With PET-OMat-S (machine-learned potential), we obtain for Mn2AlSi (space group P4/mmm) a stiffness matrix element C44 of 97.12 GPa, a ν_H of 0.299, a longitudinal sound speed in the polycrystalline material of 6.828 km/s, a speed of sound (shear waves, polycrystal) of 3.653 km/s and a Debye temperature (elastic) of 532.1 K. Calculations on FeSi-type TcSi with DFT-r2SCAN yield an unscreened free-electron (Drude) plasma energy of 3.22 eV, an energy of the lowest plasmon mode of 23.54 eV, an absorptance averaged over the solar spectrum in the opaque limit of 48 %, a luminous transmittance of a 10 nm thick film of 22 % and an average interband dielectric loss factor ε″ over the 800–2500 nm band of 33. With DFT-r2SCAN, we obtain for a (110)-oriented surface of ABW-type LiZnPO4·H2O (top layer H, then O, a half layer of Li2H4, O, O, H and ZnPO2) a filled surface-state level above E_v of 0.52 eV and a mean of the two principal surface stresses (tension positive) of -0.2 N/m. With r²SCAN+rVV10, we obtain for Sr2La4Bi3N2 (space group I4/mmm) an imaginary part of the interband dielectric function at 3 eV of 13 and an imaginary part of the interband dielectric function at 5 eV of 9.0. With PBEsol+U, we obtain for Na2HgMnCl6 (space group R3) (FM) a largest local spin magnetic moment μ_spin of 4.464 μ_B. With DFT-r2SCAN, we obtain for CaY4Se5 (space group R-3m) a N(E_F) of 0.37 per eV per atom. Calculations on KAl2VO6 (space group C2/c) with r²SCAN shifted to the HSE06 gap yield a principal refractive index at 589 nm (13° from a) of 1.80, a 589 nm refractive index for polarization 35° off the c-axis of 1.81 and a b-axis refractive index at 589 nm of 1.83. Calculations on ordered Ba0.5Sr1.5Cu (space group C2/m) with r²SCAN+rVV10 yield a volume scaling exponent of the magnetic moment of -0.38 and an incompressibility K of 14.5 GPa. With DFT-PBEsol, we obtain for ordered Mg0.6Zn0.4Se (space group I-4m2) (+3% [110] uniaxial strain) (remark: without LO-TO splitting) a top zone-centre optical mode of 333 1/cm. With DFT-r2SCAN, we obtain for In6WO12 (space group R-3) a calculated density of 7.55 g/cc, a decomposition energy ΔE_d (compound minus competing phases) of 7 meV per atom and a cohesive energy per atom of 4.91 eV atom⁻¹. With SevenNet-l3i5 (machine-learned potential), we obtain for K3LuBr6 (space group R3) a V/N of 39.0 Å³/atom. Calculations on Sc2AgAl9 (space group P4/mmm) with DFT-r2SCAN yield a 3d orbital population per Sc atom (occupied states) of 2.2, a centre of gravity of the occupied Sc 3d states with respect to the Fermi energy of -2.19 eV, a 4d orbital population per Ag atom (occupied states) of 9.7, a centre of gravity of the occupied Ag 4d states with respect to the Fermi energy of -6.30 eV, a 3p orbital population per Al atom (occupied states) of 2.2 and a centre of gravity of the occupied Al 3p states with respect to the Fermi energy of -4.03 eV. Calculations on LaAgW2O8 (space group I-4) with DFT-r2SCAN yield an E_form of -2.47 eV atom⁻¹. With ensemble Monte Carlo (on r²SCAN's valleys corrected by HSE06), we obtain for Li2GeSe3 (space group Cmc21) (bands: hse06, direction: fastest, kelvin: 300, field: 100, length: 50) (remark: with couplings borrowed from higher states) an electron mobility parallel to the electric field (Monte Carlo) of 31 cm2/V·s. Calculations on Ba3Sc2O5S (space group P4/mmm) (temperature: 600 K) with DFT-r2SCAN yield a lattice thermal conductivity κ_L of an individual 100 nm crystallite along the a axis of 2.1 W/m·K, a b-axis lattice thermal conductivity of a single 100 nm grain of 2.1 W/m·K and a c-axis lattice thermal conductivity of a single 100 nm grain of 0.89 W/m·K. Calculations on YGaB2O6 (space group R-3) with DFT-PBEsol yield a harmonic mean of the directional hole effective masses of 2.112 m₀, a polycrystalline shear modulus in the Voigt-Reuss-Hill approximation of 74.57 GPa, an E_VRH of 195.4 GPa, a stiffness matrix element C11 of 335.4 GPa and a stiffness matrix element C12 of 136.0 GPa. With DD-r²SCANH, we obtain for BiSbOS2 (space group P4/nmm) a computed largest gap near E_F of 0.482 eV and a computed E_LUMO − E_HOMO of 0.482 eV. Calculations on AgTeO2F (space group P21/m) with r²SCAN+rVV10 yield a minimum Te–O interatomic distance of 1.83 Å, a minimum Te–F interatomic distance of 2.16 Å and a minimum Ag–O interatomic distance of 2.42 Å. With rVV10, we obtain for TiWS2Se2 (space group P-3m1) an electronic DOS in a window of about ±0.2 eV centered on the Fermi energy of 0.360 states/eV per atom, a polycrystalline shear modulus in the Voigt-Reuss-Hill approximation of 32.27 GPa, an E_VRH of 79.17 GPa, a stiffness matrix element C11 of 144.8 GPa, a stiffness matrix element C12 of 20.11 GPa and a stiffness matrix element C13 of 21.85 GPa. Calculations on UNi2Al3 (space group P6/mmm) with DFT-r2SCAN yield a N(E_F) of 0.46 per eV per atom. Calculations on Ba3Se2S (space group C2/c) with r²SCAN+rVV10 yield an E_form of -2.41 eV atom⁻¹. With PET-MAD-S 1.6 (machine-learned potential), we obtain for CsRhTe2 (space group R-3m) (remark: without LO-TO splitting) a top zone-centre optical mode of 194 1/cm. With DFT-r2SCAN, we obtain for Ta2PtBe2 (space group P4/mbm) a calculated density of 14.51 g/cc, a decomposition energy ΔE_d (compound minus competing phases) of -63 meV per atom, a cohesive energy per atom of 6.38 eV atom⁻¹ and a DOS at the Fermi level of 0.31 per eV per atom. With DFT-r2SCAN, we obtain for Pd8SbAs2 (space group C2/m) an avg. Bader vol. (Pd) of 16.1 Å3, an avg. Bader vol. (Sb) of 17.7 Å3 and an avg. Bader vol. (As) of 14.1 Å3. With DFT-r2SCAN, we obtain for La2P3N7 (space group C2/c) (remark: without LO-TO splitting) a top zone-centre optical mode of 1079 1/cm. Calculations on MoZr2N (space group Immm) with DFT-PBEsol yield an E_form of -0.75 eV atom⁻¹. Calculations on an As-site vacancy (V_As) in BaAsSe3 (space group P21/c) with r²SCAN+rVV10 with HSE06 band edges (remark: further charges may be stable) yield an E_ZPL (hole capture, initial charge -1) of 1.39 eV, a Franck-Condon shift d_FC for capture of a hole by a center of charge -1 of 0.51 eV, an average phonon energy ⟨ħω⟩ for hole trapping at a defect of charge -1 of 15 meV, a HR factor S, lower limit (h⁺ capture, charge state -1) of 33.2, a crossing-point barrier for nonradiative multiphonon hole capture by the center in charge state -1 of 0.38 eV and a luminescence peak if a centre of charge -1 captures a hole radiatively of 0.88 eV. With DFT-r2SCAN, we obtain for RaAlSi4O3N5 (space group Cmc21) a computed direct band gap with SOC of 3.60 eV. Calculations on HfCo4B4 (space group P42/n) with DFT-r2SCAN yield a V_zz at the Hf nucleus of -13.8 ×10²¹ V/m², an EFG asymmetry parameter η at the Hf site of 0.00, an abs(C_Q) for Hf of 1128 MHz, a highest NQR transition frequency for Hf of 242 MHz, a V_zz at the Co nucleus of -2.54 ×10²¹ V/m² and an EFG asymmetry parameter η at the Co site of 0.48. Calculations on CmMo2O7F (space group P2/c) with DFT-r2SCAN yield a total magnetic moment of 0.00 μB per formula unit. With MS-B86bl, we obtain for HfPtPd2Te8 (space group P3m1) an electronic DOS in a window of about ±0.4 eV centered on the Fermi energy of 0.408 states/eV per atom. With r²SCAN+rVV10, we obtain for In2S3 (space group C2/m) an avg. Bader vol. (In) of 18.6 Å3 and an avg. Bader vol. (S) of 29.8 Å3.